Calculations on K2Fe4O7 (P-31m) with spin-polarised G₀W₀@HSE06 (with PBEsol+U's spin-orbit coupling added) yield an energy separation between spin-up and spin-down conduction band minima from one-shot GW on HSE06 with spin-orbit interaction of 0.00 eV, a HSE06+G0W0 band gap with spin-orbit coupling of 4.07 eV and an offset of the lowest unoccupied d level above the conduction band edge from HSE06-based G₀W₀ including spin-orbit coupling of 0.00 eV.